First-principles data

Task: estimate the r²SCAN+rVV10 with HSE06 band edges result for Eu on Bi's site in Ba2BiInS5 [Cmc21] (in the growth that favours it most).
Answer: defect formation energy ΔH$_D$,q (q = 0, E$_F$ = E$_V$) 0.16 eV and defect formation energy ΔH$_D$,q (q = -1, E$_F$ = E$_V$) 1.40 eV

Task: estimate the GFN1-xTB (tight binding) result for GeSiC [P3m1].
Answer: volume per atom 15.4 A^3/atom

Task: estimate the r²SCAN result for 2H-NaTaS$_2$.
Answer: volume per atom 17.7 A^3/atom

Task: estimate the r²SCAN result for MgCo$_4$Ga$_{11}$ [P2/m].
Answer: imaginary part of the dielectric constant due to interband transitions at 3 eV 23 and imaginary part of the dielectric constant due to interband transitions at 5 eV 11